formula & symmetry & theory & bulk modulus B [GPa] \\
\hline
orthorhombic CaPtCd2 & Pnma, #62 & r2SCAN meta-GGA & 74 \\
CaC2-type GdC2 & - & r2SCAN meta-GGA & 113 \\
monoclinic Zr2CuAl2 & C2/m, #12 & r2SCAN meta-GGA & 120 \\
cubic TiFe & Pm-3m, #221 & r2SCAN meta-GGA & 207 \\
tetragonal WCo3In2 & P4/mmm, #123 & HSE06 hybrid DFT & 179 \\
orthorhombic Ta2Pt3S8 & Pbam, #55 & r2SCAN meta-GGA & 34 \\
orthorhombic Sc4Sb3Te & Cmmm, #65 & r2SCAN+rVV10 & 72 \\
LiB6O9F & Pna21 & r2SCAN meta-GGA & 33 \\